According to r2SCAN+U, MnMoO₄ in P1̄, triclinic has an energy of formation of -2.05 eV per atom. As measured, MnMoO4 (C2/m) has a formation enthalpy of -284.8 kcal/mol (298 K, solution calorimetry).

At the DFT-r2SCAN level, the (101) surface plane of PaC₂ in I4/mmm, tetragonal (top layer half a plane of Pa, then C) shows an outer atoms move out from slab middle (Pa) of -0.37 Å.

According to DFT-r2SCAN, RbTbP₄O₁₂ in P2₁/c, monoclinic (remark: 4f levels left out) has a theoretical band gap of 6.42 eV.

At the r2SCAN+rVV10 level, NbV₂Te₆ in C2/m, monoclinic shows a nearest neighbours (V–Te) of 2.70 Å and a nearest neighbours (Nb–Te) of 2.79 Å.

At the DFT-r2SCAN level, Li2SrGeO4 in P3121 shows a hole mass (in the ab plane) of 3.4 m_e and a hole mass (along c) of 11 m_e.

At the DFT-r2SCAN level, Ba₂ZrTeO₆ in R3m, rhombohedral shows a density of 6.27 g/cm³ and a cohesive energy of 5.60 eV/atom.

According to r2SCAN with HSE06 band edges, a vanadium-on-tungsten substitution in Sr₃W₂O₉ in C2/c, monoclinic (in the growth limit that most favours this defect) (remark: further charges may be stable) has a formation energy with Fermi level at valence band top (charge +3) of -1.02 eV, a formation energy with Fermi level at valence band top (charge +2) of -0.36 eV, a formation energy with Fermi level at valence band top (charge +1) of 0.60 eV, a formation energy with Fermi level at valence band top (charge 0) of 1.80 eV, a formation energy with Fermi level at valence band top (charge -1) of 2.98 eV and a formation energy with Fermi level at valence band top (charge -2) of 6.70 eV.

At the r2SCAN+U level, NiV(BO₃)₂ in P1̄, triclinic shows an elastic constant (C45) of 5.9 GPa, an elastic constant (C46) of -11.4 GPa and an elastic constant (C56) of -17.7 GPa.